Computed values

| Compound | Space group | Theory | Result |
|---|---|---|---|
| Al3 Ge2 Ru1 Y3 | P-62m | r²SCAN | convex hull distance ΔE_hull 0.0 meV atom⁻¹; cohesive energy 5.00 eV per atom; DOS at the Fermi level 0.26 per eV per atom; bare Sommerfeld coefficient 5.58 mJ/(mol K²); ρ 5.54 g cm⁻³ |
| NdAl3(BO3)4 | C2/c | r²SCAN | C_v(50 K) 22 J/(mol K); C_v(100 K) 82 J/(mol K); C_v(200 K) 208 J/(mol K); C_v(298 K) 292 J/(mol K); C_v(600 K) 414 J/(mol K); C_v(1000 K) 462 J/(mol K) |